DFT results

r²SCAN+rVV10 predicts that monoclinic Ni1 Se6 V2 (C2/m, #12) has a quadrupole coupling size (V) of 2.60 MHz and a highest NQR line (V) of 0.545 MHz.
DFT (r2SCAN) predicts that tetragonal Ga1 La2 Zn1 (P4/mmm, #123) has a quadrupole coupling size (Zn) of 1.57 MHz, a highest NQR line (Zn) of 0.470 MHz, a field gradient Vzz (Ga) of 1.29 ×10²¹ V/m², a field gradient's asymmetry (Ga) of 0.00, a quadrupole coupling size (Ga) of 5.33 MHz and a highest NQR line (Ga) of 2.66 MHz.
DFT (r2SCAN) predicts that monoclinic Ag8 In2 Sc1 (C2/m, #12) has a quadrupole coupling size (In) of 43.8 MHz and a highest NQR line (In) of 6.75 MHz.
DFT (r2SCAN) gives tetragonal Mn1 Ni1 Zr4 (I422, #97) a quadrupole coupling size (Mn) of 17.7 MHz, a highest NQR line (Mn) of 4.80 MHz, a field gradient Vzz (Ni) of 0.82 ×10²¹ V/m², a field gradient's asymmetry (Ni) of 0.75, a quadrupole coupling size (Ni) of 3.21 MHz and a highest NQR line (Ni) of 1.75 MHz.
DFT (r2SCAN) predicts that rhombohedral Ba1 Cu1 Ir1 Zn1 (R3m, #160) has a quadrupole coupling size (Cu) of 38.0 MHz, a highest NQR line (Cu) of 19.0 MHz, a field gradient Vzz (Zn) of 10.2 ×10²¹ V/m², a field gradient's asymmetry (Zn) of 0.00, a quadrupole coupling size (Zn) of 30.1 MHz and a highest NQR line (Zn) of 9.04 MHz.
DFT (r2SCAN) predicts that Mg4Pd7Ga6 (Im-3m) has a quadrupole coupling size (Ga) of 11.9 MHz and a highest NQR line (Ga) of 5.93 MHz.
r²SCAN+rVV10 gives orthorhombic Br7 Cs1 K2 Sn2 (Imm2, #44) a quadrupole coupling size (K) of 2.35 MHz, a highest NQR line (K) of 1.30 MHz, a field gradient Vzz (Sn) of -9.74 ×10²¹ V/m² and a field gradient's asymmetry (Sn) of 0.67.
DFT (r2SCAN) predicts that Cu2ZnO4 (I41/a) has a quadrupole coupling size (Zn) of 5.01 MHz, a highest NQR line (Zn) of 1.50 MHz, a field gradient Vzz (O) of -12.6 ×10²¹ V/m², a field gradient's asymmetry (O) of 0.21, a quadrupole coupling size (O) of 7.78 MHz and a highest NQR line (O) of 2.31 MHz.
DFT (r2SCAN) gives tetragonal Ba1 Na2 O4 Ti1 (I-42m, #121) a quadrupole coupling size (Ba) of 28.2 MHz, a highest NQR line (Ba) of 14.1 MHz, a field gradient Vzz (Ti) of 0.87 ×10²¹ V/m², a field gradient's asymmetry (Ti) of 0.00, a quadrupole coupling size (Ti) of 5.18 MHz and a highest NQR line (Ti) of 1.11 MHz.
r²SCAN+rVV10 gives orthorhombic Bi2 Cs1 Rb2 Tl1 (Ibam, #72) a quadrupole coupling size (Rb) of 15.4 MHz, a highest NQR line (Rb) of 7.90 MHz, a field gradient Vzz (Tl) of 1.79 ×10²¹ V/m², a field gradient's asymmetry (Tl) of 0.87, a field gradient Vzz (Bi) of -70.5 ×10²¹ V/m² and a field gradient's asymmetry (Bi) of 0.30.
DFT (r2SCAN) predicts that tetragonal Co1 Os1 P2 Rb1 (I-4m2, #119) has a quadrupole coupling size (Co) of 7.57 MHz, a highest NQR line (Co) of 1.62 MHz, a field gradient Vzz (P) of -3.21 ×10²¹ V/m² and a field gradient's asymmetry (P) of 0.86.
DFT (r2SCAN) gives trigonal ordered Rb0.5K1.5SO4 (P-3m1, #164) a quadrupole coupling size (S) of 1.47 MHz and a highest NQR line (S) of 0.733 MHz.